Computed values

YFeC2 (Amm2) was studied in r²SCAN, where its cell volume per atom equals 12.4 A^3/atom.
GaPt12Mg3 (P4/mmm, no. 123) was studied in r²SCAN, where its real permittivity ε′ at 633 nm equals 0.23 and its optical dielectric constant (imaginary part, 633 nm) equals 28.